Calculated properties

Within r2SCAN meta-GGA, Y2Au5F21 (space group P2/c) is found to have a mean Y Bader volume of 11.6 Å3, a mean Au Bader volume of 18.6 Å3 and a mean F Bader volume of 14.1 Å3.
δ-Ni2Si was studied in r2SCAN+rVV10, where its electronic DOS in a window of about ±0.4 eV centered on the Fermi energy equals 0.393 states/eV per atom.
Within r2SCAN meta-GGA, Ba3SiO5 (space group I4/mcm, #140) (remark: without LO-TO splitting) is found to have a top zone-centre optical mode of 899 1/cm.
Within r2SCAN meta-GGA, Pd8MnV2 (space group C2/m, #12) is found to have a magnetisation μ0M of 0.047 T and a spin polarization P at the Fermi energy of -35 %.